Calculated properties

| Compound | Symmetry | Theory | Relative change in magnetic moment per unit volumetric strain, (dM/M)/(dV/V) | Bulk modulus B [GPa] |
|---|---|---|---|---|
| Co4NiAl5 | P4/mmm | r2SCAN meta-GGA | 3.12 | 178 |
| Y2Co3Si5 | Ibam | r2SCAN meta-GGA | 3.52 | 147 |
| CoSb2Y6 | P-62m | r2SCAN+rVV10 | 0.49 | 64.0 |
| AlLa4Zn | C2/m | r2SCAN meta-GGA | 0.56 | 35.4 |